DFT results

Calculations on Al_Cu in CuAlTeSe [#9] with r²SCAN with HSE06 band edges (remark: further charges may be stable) yield a (0/2+) CTL above the VBM of 1.30 eV, a (0/2+) CTL below the CBM of 0.86 eV, a (2−/0) CTL above the VBM of 2.12 eV and a (2−/0) CTL below the CBM of 0.04 eV.
Calculations on FrZnCmSe3 [#63] with r²SCAN+rVV10 yield a main component Vzz of the EFG tensor at Fr of 13.3 ×10²¹ V/m², an EFG asymmetry (Fr) of 0.58, a main component Vzz of the EFG tensor at Zn of -4.14 ×10²¹ V/m², an EFG asymmetry (Zn) of 0.15, a modulus of the zinc nuclear quadrupole coupling e²Qq/h of 12.2 MHz and a highest NQR transition frequency for Zn of 3.65 MHz.